Formula & Symmetry & Method & Bulk modulus [GPa] \\
\hline
SrAg$_{2}$GeTe$_{4}$ & I222 & r2SCAN+rVV10 & 34 \\
Ti$_{3}$Cu$_{4}$Ga$_{2}$ & C2/m & r2SCAN & 136 \\
Bi6IrO12 & P-1 & r2SCAN & 42 \\
Fe$_{5}$Ni$_{6}$Ge & Immm & r2SCAN & 183 \\
IrCu & P4/nmm & r2SCAN & 237 \\
CaSnF$_{6}$ & Fm$\bar{3}$m & r2SCAN & 62 \\
SrLaMnTaO6 & Pc & r2SCAN+U & 149 \\
HfNbSe$_{3}$Te & P3m1 & r2SCAN+rVV10 & 36 \\